DFT results

Q: What does r²SCAN give for Ta2Nb2C3 (#12)?
A: The ratio of absorption cross-section to particle volume for a small sphere suspended in water at wavelengths of 400 to 700 nm is 12 μm²/μm³ and the ratio of absorption cross-section to particle volume for a small sphere suspended in water at wavelengths of 700 to 1350 nm is 4.7 μm²/μm³.